First-principles data

According to PET-OMat-S (machine-learned potential), SnHfO4 (No. 109) has a unit cell volume of 304.6 Å³, a number of atoms in the cell of 24 and a volume per atom of 12.69 Å³.
According to LDA, L12 Fe3Pt (Pm-3m) (remark: doubtful) has a volume of the unit cell of 43.91 Å³ and a number of formula units Z of 1.
According to SevenNet-l3i5 (machine-learned potential), HfZr2TiO8 (No. 21) has a cell volume V of 333.6 Å³ and a number of formula units Z of 2.
According to PBEsol, Sn3Ge4 (No. 12) has a conventional cell volume (Z = 4) of 777.0 Å³ and a volume per atom of 27.75 Å³.
According to r2SCAN, Zr16Co2As17 (No. 166) has a unit-cell volume (hexagonal axes) of 2077 Å³ and a number of formula units Z of 3.
According to PBEsol, at 300 K with vibrations, on the crystal relaxed again in that, PrRu4P12 (Im-3) has a cell volume V (Z = 2) of 521.2 Å³.
At the PET-OMat-S+D3(BJ) (machine-learned potential) level, ZnSb2 (No. 96) shows a unit-cell volume (Z = 8) of 742.3 Å³.
According to r2SCAN, Bi2Cu4O5 (No. 52) has a cell volume V of 633.6 Å³, a number of atoms in the cell of 44 and a volume per atom of 14.40 Å³.
At the r2SCAN level, BaCa2LaNi (No. 123) shows a unit-cell volume of 186.2 Å³ and a number of atoms in the cell of 5.
At the vdW-DF-cx level, BiSbS4 (No. 36) shows a unit-cell volume (24 atoms) of 561.1 Å³.
At the WC level, ordered Mg0.5Zn0.5O (No. 160) shows a unit cell volume (hexagonal axes) of 142.1 Å³ and a number of atoms in the cell of 12.
At the MACE-MPA-0 (machine-learned potential) level, Sn4Zn2S3Se3 (C2/m) shows a unit cell volume of 577.6 Å³ and a number of atoms in the cell of 24.
At the r2SCAN+D3(BJ)-ATM level, FrOsF6 (R-3m) shows a volume of the conventional unit cell (hexagonal axes) of 462.6 Å³, a number of formula units Z of 3 and a volume per atom of 19.28 Å³.
According to r2SCAN, ordered BaHf0.5Zr0.5O3 (No. 225) has a unit cell volume of 588.8 Å³ and a number of atoms in the cell of 40.
At the LDA level, α-BeBr2 shows a cell volume V of 292.3 Å³, a number of atoms in the cell of 12 and a volume per atom of 24.36 Å³.
According to r2SCAN, MgAg2SnTe4 (No. 121) has a unit-cell volume of 537.6 Å³ and a number of atoms in the cell of 16.
According to r2SCAN+SOC, ordered Zr0.5Ti0.5TaSi (No. 8) has a volume of the conventional unit cell of 199.1 Å³ and a number of atoms in the cell of 12.
At the HSE12s level, ordered Zr4Zn0.5Cd1.5O (No. 1) shows a volume of the unit cell (14 atoms) of 266.1 Å³.
According to r2SCAN+U, Mn2O3F (No. 74) has a cell volume V (Z = 4) of 239.8 Å³.
According to r2SCAN, Na2PtBr6 (No. 162) has a unit cell volume (9 atoms) of 255.1 Å³.
At the MS-PBEl level, LaBiFe2O6 (R32) shows a volume of the unit cell (hexagonal axes) of 369.7 Å³, a number of atoms in the cell of 30 and a volume per atom of 12.32 Å³.
According to vdW-DF-cx, Cr (Im-3m) has a unit-cell volume of 22.58 Å³ and a number of atoms in the cell of 2.
According to r2SCAN, CoPtNi (No. 44) has a unit cell volume of 74.41 Å³ and a number of formula units Z of 2.
According to r2SCAN+U+rVV10, Co2PdBr6 (No. 15) has a unit cell volume (36 atoms) of 975.2 Å³.